Within r²SCAN, Pd3Au2Zn2 (space group C2/m) is found to have a shortest Au–Zn bond length of 2.65 Å and a shortest Pd–Zn bond length of 2.67 Å.
The 119Sn Mössbauer spectrum of Ba3MgSn (space group P21/c) was studied in r²SCAN, where its chemical isomer shift of tin relative to SnO2 or CaSnO3 equals 1.89 mm/s, its QS(Sn) equals -0.41 mm/s, its Vzz(Sn) equals 4.65 ×10²¹ V/m² and its EFG asymmetry (Sn) equals 0.64.